Computed values

Formula; Space group; Functional; Result
RbNa₇Co₂O₆; C2/m, no. 12; r²SCAN+U; "mean on site force constant (Rb) 29 N/m; mean on site force constant (Na) 68 N/m; mean on site force constant (Co) 225 N/m; mean on site force constant (O) 140 N/m"
CaHgO2; R-3m; r²SCAN; "mean on site force constant (Ca) 135 N/m; mean on site force constant (Hg) 258 N/m; mean on site force constant (O) 180 N/m"